Calculated properties

## tetragonal CuNiCaAs2 [I-4m2]
r2SCAN meta-GGA results
elastic modulus c11: 169 GPa
elastic modulus c12: 43.6 GPa
elastic modulus c13: 63.6 GPa
elastic modulus c33: 125 GPa
elastic modulus c44: 44.7 GPa
elastic modulus c66: 24.5 GPa

## orthorhombic AlCa2F7 [Pnma]
r2SCAN meta-GGA results
elastic modulus c11: 139 GPa
elastic modulus c12: 25.4 GPa
elastic modulus c13: 45.9 GPa
elastic modulus c22: 175 GPa
elastic modulus c23: 43.4 GPa
elastic modulus c33: 166 GPa

## AuAl [P21/m]
r2SCAN meta-GGA results
elastic modulus c44: 51.2 GPa
elastic modulus c55: 37.7 GPa
elastic modulus c66: 85.5 GPa
elastic modulus c15: -14.6 GPa
elastic modulus c25: -11.8 GPa
elastic modulus c35: 9.0 GPa

## monoclinic In2Ti6O [C2/m]
r2SCAN meta-GGA results
elastic modulus c11: 182 GPa
elastic modulus c12: 81.1 GPa
elastic modulus c13: 70.1 GPa
elastic modulus c22: 212 GPa
elastic modulus c23: 63.0 GPa
elastic modulus c33: 241 GPa

## monoclinic Mn2LiNa3O6 [C2/m]
r²SCAN+U results
elastic modulus c46: 13.8 GPa

## tetragonal Ni9Nb2Sc [P4/mmm]
r2SCAN meta-GGA results
elastic modulus c11: 279 GPa
elastic modulus c12: 164 GPa
elastic modulus c13: 164 GPa
elastic modulus c33: 272 GPa
elastic modulus c44: 71.7 GPa
elastic modulus c66: 60.6 GPa

## BaIn2Ga2 [I4/mmm]
r2SCAN meta-GGA results
elastic modulus c11: 58.8 GPa
elastic modulus c12: 38.4 GPa
elastic modulus c13: 32.5 GPa
elastic modulus c33: 74.9 GPa
elastic modulus c44: 21.6 GPa
elastic modulus c66: 24.7 GPa

## orthorhombic Ag3Ca2 [Cmce]
r2SCAN meta-GGA results
elastic modulus c44: 19.5 GPa
elastic modulus c55: 33.6 GPa
elastic modulus c66: 17.8 GPa

## monoclinic Ga3Co2Y2 [C2/m]
r2SCAN meta-GGA results
elastic modulus c44: 81.8 GPa
elastic modulus c55: 55.9 GPa
elastic modulus c66: 34.9 GPa
elastic modulus c15: -3.5 GPa
elastic modulus c25: 3.4 GPa
elastic modulus c35: 25.1 GPa

## LaAg2InF8 [P2/m]
r2SCAN meta-GGA results
elastic modulus c46: -0.6 GPa

## orthorhombic Zr2N2Te [Immm]
r2SCAN meta-GGA results
elastic modulus c11: 228 GPa
elastic modulus c12: 86.6 GPa
elastic modulus c13: 70.7 GPa
elastic modulus c22: 213 GPa
elastic modulus c23: 66.0 GPa
elastic modulus c33: 175 GPa

## orthorhombic PtCuY2Ba2O8 [Pnma]
r2SCAN meta-GGA results
elastic modulus c44: 64.4 GPa
elastic modulus c55: 68.3 GPa
elastic modulus c66: 58.8 GPa

## orthorhombic Al10Ir2Sr [Cmcm]
r2SCAN meta-GGA results
elastic modulus c44: 82.0 GPa
elastic modulus c55: 85.0 GPa
elastic modulus c66: 77.2 GPa

## tetragonal Ni4Y2GeP3 [P-4m2]
r2SCAN meta-GGA results
elastic modulus c11: 214 GPa
elastic modulus c12: 104 GPa
elastic modulus c13: 125 GPa
elastic modulus c33: 216 GPa
elastic modulus c44: 71.7 GPa
elastic modulus c66: 64.0 GPa

## orthorhombic In4Sr2Ba [Immm]
r2SCAN meta-GGA results
elastic modulus c11: 27.2 GPa
elastic modulus c12: 21.2 GPa
elastic modulus c13: 20.9 GPa
elastic modulus c22: 74.1 GPa
elastic modulus c23: 16.9 GPa
elastic modulus c33: 68.1 GPa

## orthorhombic AlPtLaGe [Cmcm]
r2SCAN meta-GGA results
elastic modulus c44: 39.3 GPa
elastic modulus c55: 30.4 GPa
elastic modulus c66: 47.7 GPa